Within r2SCAN, a (110)-oriented alpha-ThSi2-type lanthanum digermanide surface is found to have a surface formation energy of 0.7 J m⁻². Sr2Ca2Sb2S (I4/mmm, No. 139) (+6.75% [001]/[110] shear strain) was studied in PBEsol, where its hole effective mass (harmonic mean over directions) equals 0.296 m0, its E_strain equals 8.539 meV/atom and its shearing stress (τ) equals 1.268 GPa. Within r²SCAN+U, MgCrSi2O6 (C2/c, No. 15) is found to have a hole effective mass mh* at 4° from [001] of 30 m0. alpha-Bi2SeO5 (Aem2) (+1.6% uniaxial strain along [001]) was studied in MACE-MPA-0+D3(BJ) (machine-learned potential) (remark: without LO-TO splitting), where its ω_max(Γ) equals 772 1/cm.